Computed values

When orthorhombic Ba2GeSbTe5 (Cmc21) is calculated with r2SCAN+rVV10, the E_hull is 26 meV atom⁻¹, the energy of cohesion is 3.64 eV atom⁻¹, the electronic DOS g(EF) is 0.08 per eV per atom, the Sommerfeld constant without mass enhancement is 1.80 mJ/(mol K²), the density is 5.75 g/cc and the DFT+SOC formation energy is -0.989 eV atom⁻¹.